Calculated properties

triclinic C$_{14}$H$_{10}$N$_{4}$O$_{3}$ (P$\bar{1}$) was studied in r²SCAN+rVV10 shifted to the HSE06 gap, where its computed onset above band gap equals 0.12 eV, its onset of direct absorption at 10 per μm equals 2.42 eV, its direct absorption at 589 nm equals 0.00 per μm and its efficiency of an ideal solar cell 0.5 μm thick by direct absorption equals 14.4 %.
Within r²SCAN, HgCd3O4 (Pmn21) is found to have a mean Bader charge (Hg) of 0.92 e, a mean Bader charge (Cd) of 1.22 e and a mean Bader charge (O) of -1.15 e.
Within r²SCAN + spin-orbit coupling, Ti2Mn3Ga (P63/mmc) is found to have an orbital moments (spins along a, Ti) of -0.007 μB and an orbital moments (spins along c, Ti) of -0.007 μB.
Within HSE, a (110) slab of monoclinic cesium lithium lead selenide (CsLiPbSe$_{2}$) (C2/m) (8.6 Å thick film) is found to have a computed smallest direct gap of 2.724 eV.